C16H10O6 (P21/c) | r2SCAN+rVV10 | density-of-states mass of conduction electrons 5.3 m_0 | effective DOS N_c (T = 300 K) 3e+20 per cm³ | ΔE to next CB 0.00 eV | hole effective mass m_h* 9.1 m_0 | m_dh* 9.0 m_0 | N_v at 300 K 6.8e+20 per cm³
TaNiCu (P-6m2) | DFT-PBEsol | product of resistivity and electron mean free path, averaged over directions 7.737 10⁻¹⁶ Ω m² | ab-plane ρ × λ 8.682 10⁻¹⁶ Ω m² | (ρλ)_c 6.354 10⁻¹⁶ Ω m² | Poisson's ratio (Hill) 0.334 | isotropic aggregate V_P 5.010 km/s | polycrystalline shear wave velocity 2.503 km/s
Sc3GaTe2 (C2/m) | DFT-HSE06 | computed energy band gap 0.00 eV
smirnite (Bi₂O₂(TeO₃)) | DFT-r2SCAN | formation energy from the elements -1.27 eV per atom
MnNiRuZn (P4mm) | DFT-r2SCAN | unscreened Drude ħω_p 3.90 eV | minimum unscreened ħω_p over polarizations 2.95 eV | first (lowest) plasmon energy 13.24 eV | total solar absorptance of an opaque surface 41 % | visible light transmittance of a 10 nm film 17 % | width of the photon-energy range with hyperbolic dispersion 0.00 eV
Ca3AlAs3 (Pnma) | DFT-r2SCAN | V/N 24.6 A^3/atom
TlLaOSe (C2/m) | r2SCAN+rVV10 | E_above_hull 29 meV per atom | cohesive energy (E_coh) 5.31 eV per atom | density ρ 7.61 g/cm^3 | ΔE_f with SOC -2.247 eV per atom
RbRuOsO6 (Imma) | DFT-r2SCAN | magnetic moment per atom 0.00 μB/atom
ScZr8Co9Ni3Sn9 (P31m) | DFT-r2SCAN | shear modulus of elasticity 79 GPa | modulus of elasticity in tension 196 GPa
Co₂Se₃ (R-3c) | DFT-r2SCAN | real permittivity ε′ at 633 nm 12 | dielectric loss factor ε″ at 633 nm wavelength 25
Ca₂Mg₂Au₄AlGa (C222), under biaxial strain of -4.5% in the (010) plane | PET-OMat-S (machine-learned potential) (remark: without LO-TO splitting) | top zone-centre optical mode 333 1/cm
La2NiSb (Pnma), (001) surface, ending in La over Sb | r2SCAN+rVV10 | average surface stress (f_xx + f_yy)/2 (positive in tension) 0.4 N/m
CaGaSn2 (P4/mmm) | DFT-r2SCAN | real permittivity ε′ at 633 nm -26 | dielectric loss factor ε″ at 633 nm wavelength 26
Fe2Ni9Cu (P4/mmm) | DFT-r2SCAN | magnetisation μ_0M computed with the r²SCAN functional 1.10 T | self-consistent r2SCAN anisotropy field -0.74 T | upper bound on (BH)_max from self-consistent r2SCAN 0 kJ/m³ | κ (magnetic hardness, r2SCAN, self-consistent) 0.00
Zr₃TiO₈ (P-43m) | LAK (remark: doubtful) | harmonic average of the effective mass of holes over crystal directions 2.511 m_0
CeRuB₂ (Pnma) | DFT-r2SCAN | total solar absorptance of an opaque surface 46 % | visible light transmittance of a 10 nm film 21 % | width of the photon-energy range with hyperbolic dispersion 0.00 eV | average interband ε₂ between 800 and 2500 nm 33
Sc₂NbZn (P4/mmm), (110) surface plane, 8.7 Å thin film | BLYP (remark: doubtful: it includes the strain energy of another functional's geometry) | γ_surf 1.02 J/m²
SrGe(BO3)2 (R-3), at 600 K | DFT-r2SCAN | frequency below which phonons contribute 50% of κ_L 73 1/cm | frequency below which phonons contribute 90% of κ_L 231 1/cm
β-Si₃N₄, complex of Mg on the Si site and Ti on the Si site (MgSi–TiSi) | DFT-HSE06 (remark: some electrons of Mg_Si–Ti_Si(-3) may be the host's own) | transition level ε(-2/-3) measured from the VBM 4.98 eV | transition level ε(-2/-3) measured down from the CBM 0.80 eV
CoSnS (P2₁/c), temperature: 600 K | DFT-r2SCAN | median MFP of heat-carrying phonons 68 nm | median v_g of heat-carrying phonons 3.2 km/s | median relaxation time of heat-carrying phonons 19 ps
NaGd(SO₄)₂ (P2₁/m) | DFT-r2SCAN | second-order elastic constant C46 11.2 GPa
Cu₂CdSnSe₂S₂ (Fmm2), Al on the Sn site (AlSn), growth conditions giving the lowest defect formation energy | r2SCAN with HSE06 band edges | energy of defect formation with the Fermi level at the gap centre 0.64 eV
C₂H₁₄N₂O₁₆P₄Sc₂ (P2/c) | r2SCAN+rVV10 shifted to the HSE06 gap | n (λ = 589 nm, E at 52° to a) 1.62 | index of refraction along b at a wavelength of 589 nm 1.62 | principal refractive index at 589 nm (axis inclined 23° to c) 1.66
K₂CaSi₂O₅(CO₃) (P6₃22), temperature: 300 K | DFT-r2SCAN | constant-volume volumetric heat capacity ρc_v 2.01 MJ/(m³ K)